DFT results

We ran r2SCAN+U on Bi1 Lu7 Mo4 O24 in P1, no. 1 and found that its energy of formation is -2.94 eV/atom.
When Au1 Cd1 Cu1 Zn1 in F-43m, no. 216 is calculated with PET-OMat-S (machine-learned potential), the energy of formation is -0.08 eV/atom.
When S8 Sn3 Ti1 in R-3m, no. 166 is calculated with BLYP, the energy of formation is -0.52 eV/atom.
When NdScOS2 in P4/nmm is calculated with DFT (r2SCAN), the energy of formation is -2.63 eV/atom.
We ran DFT (r2SCAN) on B2 N3 Ni2 Sc3 in I4/mmm, no. 139 and found that its energy of formation is -1.41 eV/atom.
We ran PET-OMAD-S (machine-learned potential) on Al1 As7 In6 in R3m, no. 160 and found that its energy of formation is -0.22 eV/atom.
We ran SCAN on Cd1 Mg1 O6 Zn4 in P3m1, no. 156 (remark: doubtful: it includes the strain energy of another functional's geometry) and found that its energy of formation is -1.75 eV/atom.
When Hg1 O6 Pb2 Zn3 in P3m1, no. 156 is calculated with hybrid DFT (HSE06), the energy of formation is -0.96 eV/atom.
We ran DFT (r2SCAN) on Mo2 N3 Ta1 in Pmn2_1, no. 31 (without spin polarization) and found that its energy of formation is -0.77 eV/atom.
When TaCo2Al in Fm-3m is calculated with DFT (r2SCAN), the energy of formation is -0.51 eV/atom.
When Ca2 Ge3 Si1 Zn4 in P-4m2, no. 115 is calculated with DFT (r2SCAN), the energy of formation is -0.35 eV/atom.
We ran MACE-MPA-0 (machine-learned potential) on Ag5 Si1 in P-62m, no. 189 and found that its energy of formation is 0.12 eV/atom.
We ran DFT (r2SCAN) on Na3Mn2ZrSe6 in C2/m and found that its energy of formation is -1.25 eV/atom.
When h-TbInO3 is calculated with optB88-vdW, the energy of formation is -2.81 eV/atom.
We ran OFR2 on Co1 Fe4 Ge2 Ir1 in P-4m2, no. 115 (remark: doubtful: it includes the strain energy of another functional's geometry) and found that its energy of formation is -0.14 eV/atom.
We ran AM05 on Ga3 La1 Pd1 in I4mm, no. 107 (remark: doubtful: it includes the strain energy of another functional's geometry) and found that its energy of formation is -0.76 eV/atom.